- Al2In2Au2AgCuTe8 (space group C2, #5): GGA-PBEsol unit-cell volume (Z = 2) 971.6 Å³
- ordered Hg0.5Zn0.5O (space group P3m1, #156): RPBE volume of the conventional unit cell (4 atoms) 62.80 Å³